compound & symmetry & functional & ΔHf [eV/atom] \\
\hline
Rh4Ge3As & Pm & DFT-r2SCAN & -0.58 \\
CaAu2Zn5 & Immm & DFT-r2SCAN & -0.34 \\
Cs3As & P63cm & DFT-PBE & -0.27 \\
BiAsO3 & Pna21 & r2SCAN+D4 & -1.37 \\
ScV2B6 & P6/mmm & SevenNet-l3i5 (machine-learned potential) & -0.81 \\
KH2I & P21/m & r2SCAN+D3(BJ) & -0.92 \\
La2NiGa3 & Pmm2 & DFT-r2SCAN & -0.64 \\
LaCu6In6 & Immm & DFT-r2SCAN & -0.20 \\